First-principles data

Cs2NaBiCl6 (caesium sodium bismuth chloride) in Fm-3m by BEEF-vdW -> cell volume 1381 Å³, number of formula units Z 4
Y-Ru-Zn compound Y4Ru3Zn in P4/mmm by r2SCAN -> cell volume 161.4 Å³, number of atoms in the cell 8
Nb-Mn compound Nb8Mn in I4/mmm by HSE12s -> cell volume 307.3 Å³, number of atoms in the cell 18
AlB2-type TiB2 in P6/mmm by r2SCAN -> cell volume (3 atoms) 25.62 Å³